When FeCoGa [No. 194] is calculated with PBE, the formation enthalpy is -0.12 eV/atom. Experiment gives KIO3 (P1) a formation enthalpy of -508.4 kJ/mol, or -1.054 eV/atom (298 K). We ran HSE06 on rhombohedral KIO3 and found that its formation enthalpy is -0.85 eV/atom. We ran PET-OMat-S (machine-learned potential) on ZrTiGeSi3 [No. 5] and found that its formation enthalpy is -0.49 eV/atom. We ran r2SCAN+U on Rb2LiCoF6 [No. 2] and found that its formation enthalpy is -2.79 eV/atom. We ran r2SCAN+rVV10 on Ba2P [R-3m] and found that its formation enthalpy is -1.02 eV/atom. We ran r²SCAN on TaWNb2 [No. 216] and found that its formation enthalpy is -0.04 eV/atom. We ran PBE on AgSbF6 [No. 225] and found that its formation enthalpy is -2.01 eV/atom. We ran r2SCAN+rVV10 on MgAl2S4 [No. 82] and found that its formation enthalpy is -1.39 eV/atom. We ran vdW-DF-cx on HgZnI4 [No. 11] and found that its formation enthalpy is -0.39 eV/atom. We ran r²SCAN on La2Pd6B [No. 123] and found that its formation enthalpy is -0.71 eV/atom. When Rb6Po2S [No. 164] is calculated with r2SCAN+rVV10, the formation enthalpy is -1.09 eV/atom. When LuHfTaO6 [No. 31] is calculated with HSE06, the formation enthalpy is -3.36 eV/atom. When ThMnAsN [No. 129] is calculated with r2SCAN+rVV10, the formation enthalpy is -1.46 eV/atom. We ran r2SCAN+rVV10 on RbMnTaS4 [No. 40] and found that its formation enthalpy is -1.20 eV/atom. When Mn3Co2Si3 [No. 193] is calculated with r²SCAN, the formation enthalpy is -0.38 eV/atom. We ran r²SCAN on LaYS3 [R3c] and found that its formation enthalpy is -2.42 eV/atom.